Simulation summary

According to DFT-r2SCAN, Ag2 N1 Sr6 [P2₁/c, no. 14] has an E_f of -0.35 eV per atom. According to DFT (LDA), Cu1 Ir1 Mo1 W1 [Pmm2, no. 25] (remark: doubtful: it includes the strain energy of another functional's geometry) has an E_f of -0.02 eV per atom.